Crystal  Space group  Method  Result
B2 TiZn  -  PBEsol, harmonic  ω_max (PBEsol phonons) 314 cm-1; PBEsol minimum phonon frequency ω_min (negative if imaginary, otherwise set to 0) 0 cm-1; minimum PBEsol ω_opt at Γ (< 0 if imaginary) 234 cm-1; isochoric heat capacity at T = 298 K from harmonic lattice dynamics (DFT-PBEsol) 46.2 J/(mol K); average Zn vibrational frequency (PBEsol) 152 cm-1; one-dimensional root mean square displacement of zinc atoms at 298 K (PBEsol) 0.100 Å
CoSnF6  No. 148  PBEsol, harmonic  ω_max (PBEsol phonons) 593 cm-1; PBEsol minimum phonon frequency ω_min (negative if imaginary, otherwise set to 0) 0 cm-1; minimum PBEsol ω_opt at Γ (< 0 if imaginary) 111 cm-1; isochoric heat capacity at T = 298 K from harmonic lattice dynamics (DFT-PBEsol) 169.6 J/(mol K)
Li3UO4  No. 139  PBEsol, harmonic  ω_max (PBEsol phonons) 749 cm-1; PBEsol minimum phonon frequency ω_min (negative if imaginary, otherwise set to 0) 0 cm-1; minimum PBEsol ω_opt at Γ (< 0 if imaginary) 171 cm-1; isochoric heat capacity at T = 298 K from harmonic lattice dynamics (DFT-PBEsol) 162.4 J/(mol K)